DFT results

compound & symmetry & functional & result \\
\hline
KHgAuS2 & #13 & r2SCAN+rVV10 shifted to the HSE06 gap & calculated onset above band gap 0.50 eV; onset of direct absorption at 10 per μm 3.15 eV; direct absorption at 589 nm 0.00 per μm; efficiency of an ideal solar cell 0.5 μm thick by direct absorption 4.3 % \\
Ba4PoSe3 & #47 & r2SCAN+rVV10 shifted to the HSE06 gap & calculated onset above band gap 0.22 eV; onset of direct absorption at 10 per μm 3.00 eV; direct absorption at 589 nm 0.00 per μm; efficiency of an ideal solar cell 0.5 μm thick by direct absorption 11.4 % \\
CsNb4Cl11 & #51 & r2SCAN shifted to the HSE06 gap & calculated onset above band gap 0.15 eV; onset of direct absorption at 10 per μm 1.58 eV; efficiency of an ideal solar cell 0.5 μm thick by direct absorption 26.7 % \\
CdRuF6 & #148 & r2SCAN shifted to the HSE06 gap & calculated onset above band gap 0.08 eV; onset of direct absorption at 10 per μm 5.73 eV; direct absorption at 589 nm 0.00 per μm; efficiency of an ideal solar cell 0.5 μm thick by direct absorption 7.2 % \\